Simulation summary

Task: estimate the PBEsol result for a neutral Cd vacancy (site 3 of 3) in Cd3HgZn2Te6 [P3m1] (36-atom cell).
Answer: mean outward shift of the defect site's first shell of neighbours -0.323 Å and largest shift of a host atom 0.348 Å

Task: estimate the r²SCAN result for the neutral point defect V_Sn in Ra2Sn [Fm-3m, No. 225] (24-atom simulation cell).
Answer: mean outward shift of the defect site's first shell of neighbours 0.117 Å and largest shift of a host atom 0.117 Å